{"formula": "Bi2Zn3Te6", "sg": "P31m, no. 157", "xc": "r2SCAN+D4", "conventional cell volume (Z = 1) [Å³]": 351.0}
{"formula": "BaLaO", "sg": "P4/nmm, no. 129", "xc": "GGA-PBEsol", "remark": "doubtful: it relaxed to a cell whose proportions differ from the given one's by over 8%", "conventional cell volume [Å³]": 219.5, "number of formula units Z": 2}
{"formula": "RbNaZrTe3", "sg": "C2/c, no. 15", "xc": "r2SCAN+rVV10", "conventional cell volume (24 atoms) [Å³]": 886.6}
{"formula": "Be15SnSe8S8", "sg": "Fmm2, no. 42", "xc": "r2SCANh", "conventional cell volume [Å³]": 2122, "number of atoms in the cell": 128}